When bixbyite indium oxide is calculated with DFT-r2SCAN, the valence-band separation Ev1 − Ev2 is 0.00 eV. We ran DFT-r2SCAN on bismuth dioxide (P42/mnm) and found that its average QTAIM atomic volume of Bi is 15.7 Å³ and its average QTAIM atomic volume of O is 15.2 Å³.